{"formula": "Rb2ZrO2S", "sg": "Cmcm, #63", "xc": "DFT-r2SCAN", "volume of the unit cell (Z = 4) [Å³]": 558.5}
{"formula": "Ca3SiSe5", "sg": "P42/mcm", "xc": "DFT-r2SCAN", "unit cell volume (18 atoms) [Å³]": 522.2}
{"formula": "Li3ZnInSi2", "sg": "R3m, #160", "xc": "r2SCAN+rVV10", "cell volume (hexagonal axes, 21 atoms) [Å³]": 352.4}
{"formula": "K2SnTe3", "sg": "Cmce, #64", "xc": "PET-OMAD-S (machine-learned potential)", "cell volume V (Z = 8) [Å³]": 1679}
{"formula": "Rb2NaPdF6", "sg": "I4/mmm, #139", "xc": "DFT-r2SCAN", "volume of the conventional unit cell (20 atoms) [Å³]": 312.4, "volume per atom [Å³]": 15.62}
{"formula": "(NSeS)(NS2)7(AsF6)8", "sg": "Cm", "xc": "rev-vdW-DF2", "volume of the unit cell [Å³]": 2562, "number of atoms in the cell": 160}
{"formula": "KLa2FeO4", "sg": "P-3m1, #164", "xc": "r2SCAN+U", "cell volume V [Å³]": 148.2, "number of formula units Z": 1}
{"formula": "double perovskite La2NiRuO6", "xc": "DFT-r2SCAN", "volume of the conventional unit cell (Z = 2) [Å³]": 245.2}
{"formula": "Y2Pd12P7", "sg": "P-6, #174", "xc": "r2SCAN+rVV10", "cell volume V [Å³]": 321.9, "number of atoms in the cell": 21}
{"formula": "SrCd2Al3", "sg": "P6/mmm, #191", "xc": "DFT (LDA)", "cell volume [Å³]": 126.9, "number of atoms in the cell": 6}
{"formula": "K3BaMgPt", "sg": "P4/nmm, #129", "xc": "DFT-r2SCAN", "volume of the conventional unit cell (Z = 2) [Å³]": 612.6}
{"formula": "stannite Cu2ZnSiTe4", "sg": "I-42m, #121", "xc": "DFT-PBEsol", "volume of the unit cell (16 atoms) [Å³]": 415.5, "volume per atom [Å³]": 25.97}
{"formula": "Ag2CdGeTe3Se", "sg": "Cm, #8", "xc": "r2SCAN+rVV10", "volume of the conventional unit cell (16 atoms) [Å³]": 481.1, "volume per atom [Å³]": 30.07}
{"formula": "CuHf2Sb3", "sg": "P-4m2, #115", "xc": "DFT-PBEsol", "unit-cell volume (6 atoms) [Å³]": 126.4}
{"formula": "MgCdS2", "sg": "Pmn21, #31", "xc": "DFT-r2SCAN", "volume of the unit cell (8 atoms) [Å³]": 176.2, "volume per atom [Å³]": 22.03}
{"formula": "TiNb3Ni12", "sg": "Pmm2, #25", "xc": "DFT-PBE", "volume of the unit cell (16 atoms) [Å³]": 195.7}
{"formula": "K6HgS4", "sg": "P63mc, #186", "xc": "r2SCAN+rVV10", "unit-cell volume [Å³]": 651.0, "number of formula units Z": 2}
{"formula": "Al4GaNPAs3", "sg": "Cm, #8", "xc": "DFT-r2SCAN", "unit-cell volume [Å³]": 389.9, "number of formula units Z": 2, "volume per atom [Å³]": 19.49}
{"formula": "AgIn3As2Se2", "sg": "P-4m2", "xc": "r2SCAN+rVV10", "conventional cell volume [Å³]": 223.1, "number of formula units Z": 1, "volume per atom [Å³]": 27.89}
{"formula": "CaYAuTe3", "sg": "Cmcm, #63", "xc": "r2SCAN+rVV10", "conventional cell volume [Å³]": 691.7, "number of atoms in the cell": 24, "volume per atom [Å³]": 28.82}
{"formula": "MoPd5", "sg": "P-62m, #189", "xc": "DFT-PBEsol", "unit-cell volume (6 atoms) [Å³]": 87.19}
{"formula": "AlPaMoO7", "sg": "R3m, #160", "xc": "DFT-r2SCAN", "cell volume V (hexagonal axes) [Å³]": 671.1, "number of formula units Z": 3}
{"formula": "rock-salt BaS", "xc": "MACE-MPA-0+D3(BJ) (machine-learned potential)", "unit cell volume (8 atoms) [Å³]": 262.0}
{"formula": "NbSSe", "sg": "P-6m2, #187", "xc": "DFT (LDA)", "unit-cell volume [Å³]": 118.3, "number of formula units Z": 2}
{"formula": "Zn3MnS4", "sg": "P3m1", "xc": "r2SCAN+rVV10", "volume of the unit cell [Å³]": 158.4, "number of formula units Z": 1}
{"formula": "312 MAX phase Ti3GeC2", "xc": "LAK", "unit cell volume [Å³]": 150.2, "number of atoms in the cell": 12, "volume per atom [Å³]": 12.52}
{"formula": "Ga4P3Sb", "sg": "P-43m, #215", "xc": "GFN1-xTB (tight binding)", "cell volume V (8 atoms) [Å³]": 191.4}
{"formula": "Cr3Ir", "sg": "Immm, #71", "xc": "rMS-RPBEl", "cell volume (Z = 2) [Å³]": 96.47}
{"formula": "GdTa3O9", "sg": "Pnma, #62", "xc": "DFT-r2SCAN", "volume of the unit cell [Å³]": 613.1, "number of formula units Z": 4, "volume per atom [Å³]": 11.79}
{"formula": "RhCuAl2", "sg": "P4/mmm, #123", "xc": "DFT-PBE", "cell volume (Z = 1) [Å³]": 54.24, "volume per atom [Å³]": 13.56}
{"formula": "Rb2TcO4", "sg": "Pnma, #62", "xc": "DFT-r2SCAN", "unit cell volume (28 atoms) [Å³]": 561.4}
{"formula": "Na2Au3Sb2", "sg": "R-3m, #166", "xc": "DFT-r2SCAN", "volume of the unit cell (hexagonal axes) [Å³]": 597.9, "number of atoms in the cell": 21}